First-principles data

crystal & space group & functional & result \\
\hline
CeAc2UO8 & P2/m & DFT-r2SCAN & nearest-neighbour U–O distance 2.07 angstrom; nearest-neighbour Ce–O distance 2.18 angstrom; nearest-neighbour Ac–O distance 2.50 angstrom \\
RbGdZnTe₃ & Cmcm & r2SCAN+rVV10 & nearest-neighbour Zn–Te distance 2.64 angstrom; nearest-neighbour Gd–Te distance 3.10 angstrom; nearest-neighbour Rb–Te distance 3.65 angstrom \\
La4NiAg3 & Pmm2 & DFT-r2SCAN & nearest-neighbour La–Ni distance 2.89 angstrom; nearest-neighbour Ni–Ag distance 2.93 angstrom; dNN(Ag–Ag) 2.95 angstrom; nearest-neighbour La–Ag distance 3.09 angstrom \\
C32H30N10O4S2 & P-1 & r2SCAN+rVV10 & nearest-neighbour H–N distance 1.01 angstrom; nearest-neighbour C–H distance 1.08 angstrom; nearest-neighbour C–N distance 1.33 angstrom; dNN(C–C) 1.34 angstrom; nearest-neighbour O–S distance 1.44 angstrom \\